With DFT-PBEsol, we obtain for MoTaNbAlC3 (space group Pm, #6) a unit cell volume of 160.4 Å³ and a number of atoms in the cell of 14.
Calculations on Ni3Au (space group Pm-3m, #221) with DFT (LDA) yield a conventional cell volume of 46.92 Å³ and a number of formula units Z of 1.
Calculations on InTeI (space group P-1, #2) with optPBE-vdW yield a unit cell volume of 249.1 Å³ and a number of atoms in the cell of 6.
Calculations on KCdBiCl6 (space group P312, #149) with DFT-PBEsol yield a cell volume (Z = 1) of 279.8 Å³.
Calculations on NaSbSe2 (space group R-3m, #166) with r2SCAN+rVV10 yield a cell volume (hexagonal axes, 12 atoms) of 304.3 Å³ and a volume per atom of 25.36 Å³.
With DFT-r2SCAN, we obtain for GeSnO4 (space group P321, #150) a cell volume V of 245.9 Å³ and a number of formula units Z of 2.
Calculations on AlNb2Mo2W (space group Cm, #8) with HSEsol yield a volume of the conventional unit cell of 379.8 Å³ and a number of atoms in the cell of 24.
Calculations on Ca2InN (space group Cmcm, #63) with DFT (LDA) yield a conventional cell volume (16 atoms) of 327.9 Å³ and a volume per atom of 20.49 Å³.
With MACE-MPA-0 (a learned potential that was trained on PBE), at its own relaxed structure and not DFT's, we obtain for Y5Pb3 (space group P63/mcm, #193) a unit cell volume of 473.9 Å³ and a number of atoms in the cell of 16.
With DFT-r2SCAN, we obtain for YAs2P (space group Pm) a volume of the unit cell (4 atoms) of 84.72 Å³.
Calculations on InGaAsSb (space group Pm) with PET-OMAD-S (machine-learned potential) yield a volume of the conventional unit cell of 226.5 Å³, a number of formula units Z of 2 and a volume per atom of 28.32 Å³.
With optB88-vdW, we obtain for CaZrCu2 (space group P4/mmm, #123) a unit cell volume (4 atoms) of 79.18 Å³.
Calculations on BiI3 (space group P-31m) with PET-OMAD-S+D3(BJ) (machine-learned potential) yield a volume of the unit cell (Z = 2) of 302.0 Å³.
With PET-OMat-S (machine-learned potential), we obtain for ordered In0.8Al0.2P (space group Imm2, #44) a unit-cell volume (20 atoms) of 503.2 Å³.
Calculations on Ba3Au2Hg2As4 (space group P-3m1, #164) with DFT-PBEsol yield a cell volume V of 293.1 Å³ and a number of formula units Z of 1.
With DFT-r2SCAN, we obtain for TaO2F (tantalum dioxyfluoride) (space group Cc, #9) a unit cell volume (16 atoms) of 236.5 Å³.